DFT results

BaAgSeBr in R-3m, #166; r2SCAN+rVV10; energy above hull: 84 meV/atom; cohesive energy: 3.92 eV/atom; density: 5.38 g/cm³
ZnNi3(P2O7)2 in P21/c, #14; r2SCAN+U; energy above hull: 44 meV/atom; density: 4.26 g/cm³
Rb3LiMn2Br8 in P-3m1; r2SCAN+U+rVV10; energy above hull: 56 meV/atom; density: 3.60 g/cm³
Cm6IrCl11 in C2/m; r2SCAN+rVV10; energy above hull: 18 meV/atom; cohesive energy: 4.84 eV/atom; density: 7.48 g/cm³; net moment: 0.00 μB per formula unit; formation energy with spin-orbit coupling: -2.204 eV/atom
TlSe-type KInS2; r²SCAN; energy above hull: 25 meV/atom; cohesive energy: 3.43 eV/atom; density: 3.54 g/cm³
Co2AgZn3 in Cmmm, #65; r²SCAN; energy above hull: 100 meV/atom; cohesive energy: 2.75 eV/atom; density: 8.78 g/cm³
Li2Mn2Cl7 in C2/m, #12; r2SCAN+U+rVV10; energy above hull: 90 meV/atom; density: 2.30 g/cm³
In2Sn2Te5 in C2/m, #12; r2SCAN+rVV10; energy above hull: 98 meV/atom; cohesive energy: 3.01 eV/atom; density: 5.68 g/cm³; formation energy with spin-orbit coupling: -0.254 eV/atom
AgSeO4 in Pnma, #62; r²SCAN; energy above hull: 20 meV/atom; cohesive energy: 3.27 eV/atom; density: 4.69 g/cm³
Y3ReO7 in C2221; r²SCAN; energy above hull: 24 meV/atom; cohesive energy: 6.83 eV/atom; density: 6.48 g/cm³; formation energy with spin-orbit coupling: -3.209 eV/atom
C7H7NO3 in P-1, #2; r2SCAN+rVV10; energy above hull: 388 meV/atom; cohesive energy: 4.84 eV/atom; density: 1.62 g/cm³
CaAgCu2F8 in I-4, #82; r²SCAN; energy above hull: 106 meV/atom; cohesive energy: 3.87 eV/atom; density: 4.65 g/cm³
NaSrB5O9 in P21/c, #14; r²SCAN; energy above hull: 0.0 meV/atom; cohesive energy: 6.45 eV/atom; density: 2.94 g/cm³
Mn4In4Se5S5 in Cm; r2SCAN+rVV10; energy above hull: 46 meV/atom; cohesive energy: 3.79 eV/atom; density: 4.82 g/cm³
KClF in I4/mmm, #139; r²SCAN; energy above hull: 0.0 meV/atom; cohesive energy: 3.03 eV/atom; density: 2.37 g/cm³
β-AgI in P63mc, #186; r2SCAN+rVV10; energy above hull: 22 meV/atom; cohesive energy: 2.56 eV/atom; density: 5.63 g/cm³; formation energy with spin-orbit coupling: -0.232 eV/atom [lab value: density = 5.683 g/cm³ (iodargyrite, X-ray), formation enthalpy = -14.91 kcal/mol (iodargyrite, 298 K); AgI (phase not stated): cohesive energy = 453.23 kJ/mol (enthalpy of atomisation at 298 K)]